Formula; Symmetry; Theory; Result
Pd8SnBi2; C2/m; r²SCAN; "principal EFG component V_zz at the Sn site -7.12 ×10²¹ V/m²; asymmetry parameter η of the Sn EFG tensor 0.04; principal EFG component V_zz at the Bi site -17.9 ×10²¹ V/m²; asymmetry parameter η of the Bi EFG tensor 0.23; Bi NQCC (absolute value) 182 MHz; Bi NQR frequency ν_NQR (highest line) 30.2 MHz"
Ba₃CuFe₂O₉; P3̄m1; r2SCAN+U; bulk modulus B_0 140 GPa